Compound; Symmetry; Theory; Remark; Enthalpy of formation [eV/atom]
TlCuZrTe₂Se; Cmcm; r2SCAN+rVV10; -; -0.80
V2WRu3; P4/mmm; r²SCAN; -; -0.17
Cs₂Zn(N₃)₄; Pca2₁; r²SCAN; -; 0.05
SrAu₂SiSe₄; I222; WC; doubtful: it includes the strain energy of another functional's geometry; -0.64
W-Mo-Pt compound WMo₂Pt; Ama2; optB88-vdW; doubtful: it includes the strain energy of another functional's geometry; -0.07
Fe8Pt; I4/mmm; r²SCAN; -; -0.11
TlU(AsO₄)₂; P3̄m1; r2SCAN+U; -; -1.96
NiSiAsP₂; Cm; r²SCAN; -; -0.24
Mo2AuSe4; Fd-3m; HSE; not the ground state; -0.31
Zr-Au compound ZrAu₃; P6₃/mmc; PET-MAD-S 1.6 (machine-learned potential); -; -0.43
Ba-Ag-In compound Ba₂AgIn₇; P4̄m2; r²SCAN; -; -0.48
CaCoNpO₆ (calcium cobalt neptunium oxide); P3̄1c; r2SCAN+U; -; -2.49